First-principles data

monoclinic As1 Ge3 Rh4 [No. 6]
functional: DFT-r2SCAN
per-atom electron population of the occupied As(4s) states: 1.6
centre of gravity of the occupied As 4s states with respect to the Fermi energy: -11.96 eV
per-atom electron population of the occupied As(4p) states: 3.3
centre of gravity of the occupied As 4p states with respect to the Fermi energy: -4.50 eV